MACE-MPA-0 (machine-learned potential) gives Zr3VTa6Si8 (space group P1) (remark: without LO-TO splitting) a highest phonon wavenumber at q = 0 (without LO–TO splitting) of 459 cm^-1.
DFT (r2SCAN) gives Hf2CrIn intermetallic (space group P4/mmm, no. 123) (+2.4% uniaxial strain parallel to [100]) (remark: doubtful: differences from other cells or methods may come from unequal k-meshes, smearings or other settings; without LO-TO splitting) a highest phonon wavenumber at q = 0 (without LO–TO splitting) of 216 cm^-1.
vdW-DF-C09 gives TiNiCuAl (space group F-43m) (remark: without LO-TO splitting) a highest phonon wavenumber at q = 0 (without LO–TO splitting) of 330 cm^-1.
DFT (PBEsol) predicts that Li2TlPO4 (space group I-42m, no. 121) (-1% uniaxial strain parallel to [100]) (remark: without LO-TO splitting) has a highest phonon wavenumber at q = 0 (without LO–TO splitting) of 957 cm^-1.
DFT (PBEsol) predicts that Mg4SeTe3 (space group I-42m, no. 121) (under biaxial strain of +1.6% in the (001) plane) (remark: without LO-TO splitting) has a highest phonon wavenumber at q = 0 (without LO–TO splitting) of 282 cm^-1.
PET-MAD-S 1.6 (machine-learned potential) gives RbC2N2Br (space group C2/m, no. 12) (same cell size and shape as KC2N2Br) (remark: without LO-TO splitting) a highest phonon wavenumber at q = 0 (without LO–TO splitting) of 2201 cm^-1.
DFT (PBEsol) predicts that V2Ir3Zn intermetallic (space group P4/mmm, no. 123) (remark: without LO-TO splitting) has a highest phonon wavenumber at q = 0 (without LO–TO splitting) of 303 cm^-1.
DFT (PBEsol) gives SrMg5Bi4 intermetallic (space group P-3m1, no. 164) (remark: without LO-TO splitting) a highest phonon wavenumber at q = 0 (without LO–TO splitting) of 231 cm^-1.
hybrid DFT (HSE06) predicts that B19 TiPd (space group Pmma) (+2.25% shear strain between [001] and [100]) (remark: without LO-TO splitting) has a highest phonon wavenumber at q = 0 (without LO–TO splitting) of 247 cm^-1.
DFT (r2SCAN) gives the gallium aluminum bismuth antimonide GaAlBiSb (space group Cc, no. 9) ([001]–[010] shear strain: +4.5%) (remark: without LO-TO splitting) a highest phonon wavenumber at q = 0 (without LO–TO splitting) of 311 cm^-1.
DFT (r2SCAN) predicts that Au2Cu2SnSb (space group I4mm) (remark: without LO-TO splitting) has a highest phonon wavenumber at q = 0 (without LO–TO splitting) of 173 cm^-1.
PET-OMAD-S (machine-learned potential) gives Cd3Pt4Li intermetallic (space group I4/mmm, no. 139) (remark: without LO-TO splitting) a highest phonon wavenumber at q = 0 (without LO–TO splitting) of 340 cm^-1.
r2SCAN+U gives the sodium chromium tungsten oxide NaCrW2O8 (space group P2/c, no. 13) (remark: without LO-TO splitting) a highest phonon wavenumber at q = 0 (without LO–TO splitting) of 998 cm^-1.
r2SCAN+U gives Ca2Mn(BO3)2 (space group C2/m, no. 12) (remark: has imaginary modes; without LO-TO splitting) a highest phonon wavenumber at q = 0 (without LO–TO splitting) of 1297 cm^-1.
DFT (r2SCAN) predicts that the calcium ruthenium oxide CaRuO4 (space group P-1, no. 2) (remark: without LO-TO splitting) has a highest phonon wavenumber at q = 0 (without LO–TO splitting) of 840 cm^-1.
DFT (PBEsol) gives sodium tetrathioantimonate (space group P-43m, no. 215) (remark: without LO-TO splitting) a highest phonon wavenumber at q = 0 (without LO–TO splitting) of 357 cm^-1.
DFT (r2SCAN) predicts that Cd2OS (space group Cm, no. 8) (remark: without LO-TO splitting) has a highest phonon wavenumber at q = 0 (without LO–TO splitting) of 442 cm^-1.
DFT (PBEsol) predicts that Ba2SnGe (space group Amm2) (+2.25% biaxial strain in the (001) plane) (remark: without LO-TO splitting) has a highest phonon wavenumber at q = 0 (without LO–TO splitting) of 159 cm^-1.
r2SCAN+U predicts that GeV2O6 (space group P-1, no. 2) (remark: without LO-TO splitting) has a highest phonon wavenumber at q = 0 (without LO–TO splitting) of 843 cm^-1.
r2SCAN+rVV10 gives Ba5TeS4 (space group C2/m, no. 12) (remark: without LO-TO splitting) a highest phonon wavenumber at q = 0 (without LO–TO splitting) of 215 cm^-1.
r2SCAN+rVV10 gives CuScGeTe3 (space group Cmcm, no. 63) (remark: has imaginary modes; without LO-TO splitting) a highest phonon wavenumber at q = 0 (without LO–TO splitting) of 242 cm^-1.
r2SCAN+rVV10 predicts that In2GaAlTe4 (space group C2) (remark: without LO-TO splitting) has a highest phonon wavenumber at q = 0 (without LO–TO splitting) of 316 cm^-1.
DFT (r2SCAN) predicts that LaAl(PO4)2 (space group P-3, no. 147) (remark: without LO-TO splitting) has a highest phonon wavenumber at q = 0 (without LO–TO splitting) of 1130 cm^-1.
PET-OMat-S (machine-learned potential) gives LaCoAs2 (space group P4/nmm) (remark: without LO-TO splitting) a highest phonon wavenumber at q = 0 (without LO–TO splitting) of 256 cm^-1.